With hybrid DFT (HSE06), we obtain for AgGd$_3$O$_6$ (P-1) a calculated band-gap energy of 2.31 eV.

With r2SCAN+SOC, we obtain for AuGeP$_2$ (I-42d) (on the lattice of CuGeP2) a calculated band-gap energy of 0.00 eV.